Calculated properties

We ran r2SCAN+D3(BJ) on Cs$_4$CdAsP [R3m, No. 160] and found that its unit-cell volume (hexagonal axes) is 964.1 Å³ and its number of formula units Z is 3.